Calculated properties

Task: estimate the r2SCAN+rVV10 result for SnSi7 (space group P63mc).
Answer: mass per unit volume 3.03 g/cm³, energy above the lowest-energy combination of other phases 74 meV atom⁻¹ and E_coh 4.57 eV/atom

Task: estimate the r2SCAN result for monoclinic VTi4C4 (space group C2/m).
Answer: atomic volume 11 Å^3/atom

Task: estimate the r2SCAN result for orthorhombic caesium dicyanamide(112) (space group Pbcm).
Answer: surface energy γ 0.1 J/m²

Q: What does r2SCAN+rVV10 give for monoclinic lanthanum diarsenide (space group P21/c)?
A: The lattice thermal conductivity along the most conductive direction at 300 K (BTE, r2SCAN) is 5.16 W/mK.

Q: What does r2SCAN give for NaYNiH6 (space group F-43m)?
A: The Y 4d electron count per atom (filled states) is 2.0, the occupied Y 4d band center relative to the Fermi level is -4.47 eV, the Ni 3d electron count per atom (filled states) is 8.7, the occupied Ni 3d band center relative to the Fermi level is -3.99 eV, the H 1s electron count per atom (filled states) is 1.3 and the occupied H 1s band center relative to the Fermi level is -5.56 eV.

Task: estimate the r2SCAN result for orthorhombic InNi4Si (space group Pmc21).
Answer: Ni 3d electron count per atom (filled states) 8.9, occupied Ni 3d band center relative to the Fermi level -1.92 eV, In 5s electron count per atom (filled states) 1.2, occupied In 5s band center relative to the Fermi level -6.72 eV, In 5p electron count per atom (filled states) 2.5 and occupied In 5p band center relative to the Fermi level -3.91 eV

Task: estimate the r2SCAN + SOC result for electron carriers in huntite-type yttrium gallium borate.
Answer: Seebeck coefficient S at T = 900 K and doping concentration 1e+18 cm⁻³ -668 uV/K, Seebeck coefficient S at T = 900 K and doping concentration 1e+19 cm⁻³ -471 uV/K, Seebeck coefficient S at T = 900 K and doping concentration 1e+20 cm⁻³ -282 uV/K and Seebeck coefficient S at T = 900 K and doping concentration 1e+21 cm⁻³ -116 uV/K

Task: estimate the r2SCAN result for tetragonal SnPd2SrSb (space group P4/nmm).
Answer: Fermi-level density of states g(EF) in the presence of SOC 0.46 per eV per atom

Q: What does r2SCAN give for monoclinic InBa2Sb3Te (space group Cm)?
A: The theoretical minimum direct band gap is 0.32 eV.

Q: What does r2SCAN+rVV10 with HSE06 band edges give for H vacancy in C7H14ClN10NdO6 (space group P-1) (site 2i at 0.48 0.34 0.74) (remark: further charges may be stable)?
A: The zero-phonon energy for electron capture at a centre of charge 0 is 3.28 eV, the reorganization energy for electron capture by the q = 0 defect is 0.58 eV, the ⟨ħω⟩ (e⁻ capture, initial q = 0) is 140 meV, the classical CC-diagram barrier to nonradiative electron trapping by a defect of charge 0 is 3.16 eV, the luminescence band maximum for radiative capture of an electron by the defect with charge 0 is 2.70 eV and the emission linewidth at 300 K for electron capture by the 0 charge state is 0.67 eV.

Q: What does GFN1-xTB (tight binding) give for Al5As4Sb (space group I-4)?
A: The elastic modulus C44 is 36.08 GPa, the ν_VRH is 0.331, the empirically estimated Vickers hardness is 3.925 GPa, the aggregate compressional wave velocity VP is 4.986 km s⁻¹, the speed of sound (shear waves, polycrystal) is 2.507 km s⁻¹ and the Debye temperature ΘD from the average sound velocity is 297.2 K.

Task: estimate the r2SCAN result for LaPtGa2 (space group Cmcm).
Answer: DOS(EF) 0.68 per eV per atom

Task: estimate the HSE06 result for hexagonal CsBaCO3F (space group P-6m2).
Answer: theoretical bandgap 5.9 eV

Task: estimate the r2SCAN+rVV10 with HSE06 band edges result for Fm-3m Al(110) on P42/mnm ZnF2(100), fit 3 (remark: this method failed a lab check: a barrier's change between two metals on one substrate).
Answer: Schottky barrier Φn 0.760 eV and Schottky barrier Φp 5.39 eV

Q: What does r2SCAN + SOC give for trigonal GaMnRbF6 (space group P312)?
A: The spin magnetization is 0.38 T.

Q: What does r2SCAN give for monoclinic FeMg5S6 (space group C2/m) (remark: doubtful: the run may have ended in a false, metastable or unconverged electronic or spin state)?
A: The electronic DOS in a window of about ±0.4 eV centered on the Fermi energy is 0.226 states/eV per atom and the spin polarisation in the vicinity of the Fermi level is -99.99 %.

Task: estimate the r2SCAN + SOC result for trigonal Ag2BaSe2 (space group P-3m1) (remark: The undoped crystal's own electrons and holes change the coefficient by 10 μV/K or more up to 10¹⁸ per cm³ at 900 K, and the second set's often at heavier doping and lower temperature too. Those values hang on the gap, and on giving electrons and holes the same relaxation time. r2SCAN usually makes a gap too narrow. HSE06 gives these bands a gap of 1.50 eV).
Answer: S (undoped, 600 K) -597 uV/K and S (undoped, 900 K) -394 uV/K

Task: estimate the r2SCAN result for tetragonal In2Au4Ba (space group I4/mmm).
Answer: Ba 5p electron count per atom (filled states) 6.0, occupied Ba 5p band center relative to the Fermi level -13.58 eV, Au 5d electron count per atom (filled states) 9.7, occupied Au 5d band center relative to the Fermi level -4.62 eV, In 5s electron count per atom (filled states) 1.3 and occupied In 5s band center relative to the Fermi level -5.92 eV

Q: What does r2SCAN give for orthorhombic Mn3Sc2Si5 (space group Ibam)?
A: The volume magnetization μ0M is 0.052 T and the spin polarisation P(EF) is 1 %.

Q: What does r2SCAN give for GdPtSi (space group I41md)?
A: The modulus of the Gd atomic spin moment with SO coupling is 7.06 μ_B.

Q: What does r2SCAN give for interstitial Au diffusion in zinc-blende boron nitride (-1 charge state) (remark: this method missed its lab check)?
A: The migration barrier in all three dimensions is 5.45 eV.

Task: estimate the r2SCAN result for neutral antisite Al on the As sublattice in rhombohedral GaAl3Sb3As (space group R3m) (vs. pure elements, 32 atoms/cell).
Answer: formation energy E_f 3.1 eV

Q: What does r2SCAN give for Nb2Pd3Se8 (space group Pbam)?
A: The average Bader charge of Pd is 0.11 e, the average Bader charge of Nb is 1.69 e and the average Bader charge of Se is -0.47 e.

Task: estimate the r2SCAN+rVV10 result for two-layer CdAlCl4 (remark: this method failed a lab check: normal stiffness).
Answer: interfacial normal stiffness 36.8 GPa/nm